Computed values

Q: What does r2SCAN+rVV10 give for H4Si2C2OF2 (Imm2)?
A: The total spin moment is 0.00 μB/formula unit.

Task: estimate the r2SCAN+U result for Rh₂TeO₆ (Pnnm, No. 58).
Answer: total spin moment 0.00 μB/formula unit

Task: estimate the r2SCAN+rVV10 result for spinel magnesium orthogermanate.
Answer: total spin moment 0.00 μB/formula unit

Task: estimate the r2SCAN+rVV10 result for Tl₂HgGeSe₄ (I-42m, No. 121).
Answer: total spin moment 0.00 μB/formula unit

Task: estimate the r2SCAN result for NaCa₂C₆S₂ (P3m1, No. 156).
Answer: total spin moment 0.00 μB/formula unit

Q: What does r2SCAN give for Cs₁₂Au₆Sn (Im-3, No. 204)?
A: The total spin moment is 0.00 μB/formula unit.

Task: estimate the r2SCAN result for BaSrBiInO₆ (F-43m, No. 216).
Answer: total spin moment 0.00 μB/formula unit

Task: estimate the r2SCAN+rVV10 result for KRe₃O₂N₄ (Amm2, No. 38).
Answer: total spin moment 0.00 μB/formula unit

Q: What does r2SCAN give for Sr₃Y₂Sb₄ (P2₁/m, No. 11)?
A: The total spin moment is 0.00 μB/formula unit.

Q: What does r2SCAN give for PdSi9 (R-3m)?
A: The total spin moment is 0.00 μB/formula unit.

Q: What does rVV10 give for MoPtSe₄ (P2/m, No. 10) (remark: not the ground state)?
A: The total spin moment is 0.41 μB/formula unit.

Task: estimate the r2SCAN result for Ba₂SrF₆ (P-62m, No. 189).
Answer: total spin moment 0.00 μB/formula unit

Q: What does r2SCAN+rVV10 give for Cu(OH)Br (P21/c)?
A: The total spin moment is 0.00 μB/formula unit.

Task: estimate the r2SCAN result for EuCdPb (P63mc).
Answer: total spin moment 7.0 μB/formula unit

Task: estimate the r2SCAN result for orthorhombic chromium monoboride.
Answer: total spin moment 0.00 μB/formula unit

Task: estimate the r2SCAN result for ScAlC (P4/nmm, No. 129).
Answer: total spin moment 0.00 μB/formula unit

Task: estimate the r2SCAN result for ThCr2Si2-type SmIr₂Si₂ (remark: 4f moments left out).
Answer: total spin moment 0.00 μB/formula unit

Q: What does r2SCAN give for Ba₂Pt₂Al (Fdd2, No. 43)?
A: The total spin moment is 0.00 μB/formula unit.

Q: What does r2SCAN+rVV10 give for Zr(CO3)2 (Pbcn)?
A: The total spin moment is 0.00 μB/formula unit.

Task: estimate the optB86b-vdW result for AuBi₂ (I4/mmm, No. 139).
Answer: total spin moment 0.00 μB/formula unit

Task: estimate the HSE06 result for SmBiO₃ (R-3, No. 148) (remark: 4f moments left out).
Answer: total spin moment 0.00 μB/formula unit

Task: estimate the PBE+U result for VIr₂NbO₈ (Pm, No. 6) (remark: another spin order may be lower).
Answer: total spin moment 1.60 μB/formula unit

Q: What does r2SCAN+D4 give for NO2ClF2 (P-1)?
A: The total spin moment is 0.00 μB/formula unit.

Q: What does r2SCAN give for GdBiSe3 (R3m)?
A: The total spin moment is 0.00 μB/formula unit.

Task: estimate the r2SCAN result for SrY₂BiSe₆ (P1, No. 1).
Answer: total spin moment 0.00 μB/formula unit

Q: What does r2SCAN+rVV10 give for SrAu₂F₈ (P4/nnc, No. 126)?
A: The total spin moment is 0.00 μB/formula unit.

Q: What does r2SCAN+rVV10 give for Rb₂GeSe₃ (C2/m, No. 12)?
A: The total spin moment is 0.00 μB/formula unit.

Q: What does TASK give for Mn₂Bi (P4/nmm, No. 129) (remark: not the ground state)?
A: The total spin moment is 8.63 μB/formula unit.

Q: What does r2SCAN+rVV10 give for B₄CN₄ (P3m1, No. 156)?
A: The total spin moment is 0.00 μB/formula unit.

Q: What does r2SCAN+rVV10 give for RbH₂Br₂Cl (Imm2, No. 44)?
A: The total spin moment is 0.00 μB/formula unit.

Q: What does HSE06 give for SrMnNiAs₂ (I-4m2, No. 119) (remark: doubtful)?
A: The total spin moment is 3.04 μB/formula unit.

Q: What does r2SCAN+rVV10 give for Mn₄P₂O₉ (Pnma, No. 62) (remark: another spin order may be lower)?
A: The total spin moment is 20.00 μB/formula unit.